DFT results

Within r2SCAN, ScSe$_{2}$ (C2/m, #12) (calculated at 600 K) is found to have a frequency below which heat is carried (50%) of 51 cm-1 and a frequency below which heat is carried (90%) of 143 cm-1.
Within r2SCAN+U, MgFeInO$_{4}$ (Imma, #74) (calculated at 300 K) is found to have a frequency below which heat is carried (50%) of 65 cm-1 and a frequency below which heat is carried (90%) of 172 cm-1.
tetragonal spinel cadmium manganite (calculated at 300 K) was studied in r2SCAN+U, where its frequency below which heat is carried (50%) equals 68 cm-1 and its frequency below which heat is carried (90%) equals 283 cm-1.
Within r2SCAN, TbS (Fm-3m) (at 600 K) is found to have a frequency below which heat is carried (50%) of 49 cm-1 and a frequency below which heat is carried (90%) of 76 cm-1.
ilmenite-type NiMnO$_{3}$ (R$\bar{3}$, #148) (calculated at 600 K) was studied in r2SCAN+U, where its frequency below which heat is carried (50%) equals 95 cm-1 and its frequency below which heat is carried (90%) equals 217 cm-1.
Mg$_{2}$ZnTeO$_{6}$ (R3, #146) (calculated at 300 K) was studied in r2SCAN, where its frequency below which heat is carried (50%) equals 64 cm-1 and its frequency below which heat is carried (90%) equals 135 cm-1.
Within r2SCAN+rVV10, cadmium sulphide (CdS) (P4$_{2}$/mnm, #136) (calculated at 300 K) is found to have a frequency below which heat is carried (50%) of 37 cm-1 and a frequency below which heat is carried (90%) of 117 cm-1.
Within r2SCAN, Sr3MgPdO6 (R-3c) (at 300 K) is found to have a frequency below which heat is carried (50%) of 72 cm-1 and a frequency below which heat is carried (90%) of 194 cm-1.
Within r2SCAN+U, Bi$_{2}$NiAlO$_{6}$ (R3, #146) (calculated at 600 K) is found to have a frequency below which heat is carried (50%) of 48 cm-1 and a frequency below which heat is carried (90%) of 179 cm-1.
Within r2SCAN, SmEr$_{3}$S$_{6}$ (P2$_{1}$/m, #11) (calculated at 300 K) is found to have a frequency below which heat is carried (50%) of 43 cm-1 and a frequency below which heat is carried (90%) of 100 cm-1.
Within r2SCAN+rVV10, Cu$_{2}$CdSnTe$_{3}$S (Cm, #8) (calculated at 300 K) is found to have a frequency below which heat is carried (50%) of 27 cm-1 and a frequency below which heat is carried (90%) of 62 cm-1.
TlSmW$_{2}$O$_{8}$ (C2/c, #15) (calculated at 300 K) was studied in r2SCAN, where its frequency below which heat is carried (50%) equals 62 cm-1 and its frequency below which heat is carried (90%) equals 338 cm-1.
Y$_{2}$BeO$_{4}$ (Pnma, #62) (calculated at 300 K) was studied in r2SCAN, where its frequency below which heat is carried (50%) equals 81 cm-1 and its frequency below which heat is carried (90%) equals 243 cm-1.
CuScSnS$_{4}$ (Imma, #74) (calculated at 300 K) was studied in r2SCAN, where its frequency below which heat is carried (50%) equals 39 cm-1 and its frequency below which heat is carried (90%) equals 105 cm-1.
Bi2MoO6 (Pca21) (at 300 K) was studied in r2SCAN, where its frequency below which heat is carried (50%) equals 48 cm-1 and its frequency below which heat is carried (90%) equals 459 cm-1.
Within r2SCAN+rVV10, copper indium telluride (CuInTe$_{2}$) (I$\bar{4}$2d, #122) (calculated at 300 K) is found to have a frequency below which heat is carried (50%) of 31 cm-1 and a frequency below which heat is carried (90%) of 68 cm-1.
Within r2SCAN+U, Mg$_{2}$FeNbO$_{6}$ (R3, #146) (calculated at 300 K) is found to have a frequency below which heat is carried (50%) of 81 cm-1 and a frequency below which heat is carried (90%) of 178 cm-1.
Ba2Co(AsO4)2 (P-1) (at 300 K) was studied in r2SCAN+U, where its frequency below which heat is carried (50%) equals 43 cm-1 and its frequency below which heat is carried (90%) equals 136 cm-1.